formula & space group & case & method & remark & S (900 K, doping 1e+18 cm⁻³) [uV/K] & S (900 K, doping 1e+19 cm⁻³) [uV/K] & S (900 K, doping 1e+20 cm⁻³) [uV/K] & S (900 K, doping 1e+21 cm⁻³) [uV/K] \\
\hline
C$_{16}$H$_8$Cl$_2$Cu$_2$N$_4$O$_2$ & P-1 & p-type carriers & HSE06 with spin–orbit coupling & The holes are so heavy that they may hop rather than move in bands, which the calculation assumes & 368 & 459 & 378 & 178 \\
Bi3InO6 & R-3 & holes & HSE06 with spin–orbit coupling & - & 803 & 604 & 406 & 207 \\
SrSnS$_2$ (strontium tin sulfide) & P2$_1$/c & p-type carriers & HSE06 with spin–orbit coupling & - & 570 & 374 & 196 & 87 \\
Sr2SeS & P4/mmm & electrons & r²SCAN with spin–orbit coupling & - & -637 & -439 & -246 & -88 \\